Simulation summary

NaCrP2S6 (space group P21/c)
functional: DFT (r2SCAN)
Cr 3d orbital occupancy per atom: 4.7
mean energy of the filled chromium 3d states measured from the valence band edge: -1.91 eV
P 3p orbital occupancy per atom: 2.9
S 3p orbital occupancy per atom: 4.6
mean energy of the filled sulfur 3p states measured from the valence band edge: -2.32 eV

Cs6SI4 (space group R-3c)
functional: r2SCAN+rVV10
Cs 5p orbital occupancy per atom: 6.0
mean energy of the filled cesium 5p states measured from the valence band edge: -8.62 eV
S 3p orbital occupancy per atom: 5.5
mean energy of the filled sulfur 3p states measured from the valence band edge: -0.07 eV
I 5p orbital occupancy per atom: 5.7
mean energy of the filled iodine 5p states measured from the valence band edge: -2.33 eV

Ti3YBa2O8 (space group #123)
functional: r2SCAN+U
O 2p orbital occupancy per atom: 5.0
centre of gravity of the occupied O 2p states with respect to the Fermi energy: -5.60 eV

GaTiZr (space group #194)
functional: DFT (r2SCAN)
Ga 4p orbital occupancy per atom: 2.6
centre of gravity of the occupied Ga 4p states with respect to the Fermi energy: -2.19 eV